| crystal | symmetry | functional | remark | result |
|---|---|---|---|---|
| Ti2Ge | I4/mcm | PET-OMat-S (machine-learned potential) | - | unit cell volume (12 atoms) 196.8 Å³; volume per atom 16.40 Å³ |
| Hg2Be2SeTe3 | P3m1 | r2SCAN-L | - | unit cell volume 220.9 Å³; number of formula units Z 1 |
| BaGa2I4 | C2/m | r2SCAN+rVV10 | - | unit cell volume 595.0 Å³; number of formula units Z 2; volume per atom 42.50 Å³ |
| Fe9AlGa2 | P-3m1 | r²SCAN | - | unit cell volume 144.9 Å³; number of atoms in the cell 12 |
| Ba5Mg4Au4 | C2/m | r²SCAN | - | unit cell volume 904.8 Å³; number of formula units Z 2 |
| RuAl5 | P-62m | HSE | - | unit cell volume (6 atoms) 87.91 Å³ |
| Cd4Se3Te | Cm | HISS | - | unit cell volume 480.0 Å³; number of formula units Z 2 |
| TaReS3Te | P3m1 | r2SCAN+D3(BJ) | doubtful | unit cell volume 123.4 Å³; number of formula units Z 1 |